Calculations on the 121Sb Mössbauer spectrum of Ni6PtSb [P-6m2] with r2SCAN yield a δ_IS (Sb, rel. to InSb) of 2.62 mm/s, a quadrupolar coupling constant at the Sb nucleus of -1.04 mm/s, an EFG V_zz (Sb) of 2.36 ×10²¹ V/m² and an EFG asymmetry parameter η at the Sb site of 0.00.

Calculations on Pt2 Se3 Zn1 [P-3m1, no. 164] with r2SCAN yield a density of states at the Fermi level with spin-orbit coupling of 0.09 per eV per atom.

Calculations on amorphous Ge42Te35Se23 with r²SCAN+rVV10 (remark: a learned potential made the glass) yield a gravimetric density of 5.101 g/cm3, an elastic modulus of 23.735 GPa, a mean coordination number (MCN) of 2.843, an average bond length of 2.586 Å and a formation energy per atom (E_form) of -0.033 eV atom⁻¹.

Calculations on YbFeGe [C2/m] with r2SCAN yield a log-log slope of magnetic moment versus volume of 0.04 and a bulk modulus of 49.5 GPa.